DFT results

Zr3Pt4As4 (I-42m) | LDA | volume of the unit cell: 446.0 Å³ | number of atoms in the cell: 22 | volume per atom: 20.27 Å³
corundum-type Ti₂O₃ | RPBE | volume of the unit cell (hexagonal axes, Z = 6): 323.8 Å³
Ba4SbAsO (I4mm) | r²SCAN | volume of the unit cell (14 atoms): 491.5 Å³
ZrBaTe₃ (Pnma, No. 62) | r²SCAN+rVV10 | volume of the unit cell: 670.6 Å³ | number of atoms in the cell: 20
ScGa3N4 (Cmc21) | r²SCAN | volume of the unit cell (96 atoms): 1111 Å³ | volume per atom: 11.57 Å³
antiperovskite AlTb₃C | r²SCAN+rVV10 | volume of the unit cell: 116.9 Å³ | number of formula units Z: 1
ordered In₁.₅Al₁.₅N₂P (Cm, No. 8) | PBEsol | volume of the unit cell: 371.2 Å³ | number of atoms in the cell: 24 | volume per atom: 15.46 Å³
sudburyite (PdSb) (P6₃/mmc, No. 194) | PBEsol | volume of the unit cell (4 atoms): 80.65 Å³ | volume per atom: 20.16 Å³
ZnMn₆Ge (P6̄m2, No. 187) | r²SCAN+rVV10 | volume of the unit cell (Z = 1): 113.8 Å³
KMoTl2F6 (Fm-3m) | PBE | volume of the unit cell (Z = 4): 778.4 Å³ | volume per atom: 19.46 Å³
Ca3CTe (Pm-3m) | LDA | volume of the unit cell (Z = 1): 116.8 Å³
hexagonal TaSi₂ | HSE06 | volume of the unit cell: 129.5 Å³ | number of formula units Z: 3
TiNb₄N₅ (I4/mmm, No. 139) | r²SCAN | volume of the unit cell: 210.2 Å³ | number of atoms in the cell: 20 | volume per atom: 10.51 Å³
Ag₂BaP₂ (I4/mmm, No. 139) | PET-OMat-S (machine-learned potential) | volume of the unit cell: 218.0 Å³ | number of formula units Z: 2 | volume per atom: 21.80 Å³
Ag₃AsO₄ (P4̄3n, No. 218) | SevenNet-l3i5 (machine-learned potential) | volume of the unit cell (16 atoms): 243.7 Å³
SrPtSi2Ge (I4mm) | r²SCAN | volume of the unit cell: 192.4 Å³ | number of formula units Z: 2
Pt3Rh (Pm-3m) | PBEsol | volume of the unit cell: 58.53 Å³ | number of atoms in the cell: 4
PtPdSi₂ (P4mm, No. 99) | HSE03 | volume of the unit cell: 56.99 Å³ | number of atoms in the cell: 4
Sn₂Zn₇K₂As₈ (P4₂/nmc, No. 137) | r²SCAN+rVV10 | volume of the unit cell (Z = 2): 877.8 Å³
Fe(OH)₃·H₂O (P1, No. 1) | r²SCAN+U+rVV10 | volume of the unit cell: 141.2 Å³ | number of atoms in the cell: 20
cubic SnCsI₃ (Pm3̄m, No. 221) | PBEsol | volume of the unit cell (5 atoms): 233.5 Å³ | volume per atom: 46.71 Å³
CdPd₆Sb (P4/mmm, No. 123) | PBEsol | volume of the unit cell (Z = 1): 125.1 Å³
Rh₃TaTi₂ (P4/mmm, No. 123) | vdW-DF3-opt1 | volume of the unit cell (6 atoms): 89.02 Å³ | volume per atom: 14.84 Å³
Pb3CdSn2S6 (Cmmm) | SevenNet-0 (machine-learned potential) | volume of the unit cell (Z = 2): 608.9 Å³ | volume per atom: 25.37 Å³
full-Heusler AlFeCo₂ | r²SCAN | volume of the unit cell (Z = 4): 181.2 Å³
La₃Se₂SF₃ (R32, No. 155) | PET-MAD-S 1.6+D3(BJ) (machine-learned potential) | volume of the unit cell (hexagonal axes, Z = 3): 556.2 Å³ | volume per atom: 20.60 Å³
LuSc2 (Cmcm) | r²SCAN+rVV10 | volume of the unit cell: 313.0 Å³ | number of formula units Z: 4
RuZr₁₆Pb₁₅O₄₈ (P1, No. 1) | r²SCAN | volume of the unit cell (80 atoms): 1167 Å³
C₁₃H₇Cl₂F₄Hg₂NO₂ (P2₁, No. 4) | r²SCAN+rVV10 | volume of the unit cell: 753.9 Å³ | number of atoms in the cell: 62
CaCuSi (P63/mmc) | r²SCAN | volume of the unit cell (Z = 2): 120.5 Å³
BiInRb₂Br₅Cl (P1, No. 1) | CAM-B3LYP | volume of the unit cell (10 atoms): 416.1 Å³
Mo (P63/mmc) | PBEsol | volume of the unit cell: 31.23 Å³ | number of atoms in the cell: 2